| Compound | Symmetry | System | Theory | Adsorption energy of O by r2SCAN [eV] |
|---|---|---|---|---|
| Sc4ZrN5 | I4/mmm | (110) surface, slab: large | r2SCAN meta-GGA | -0.40 |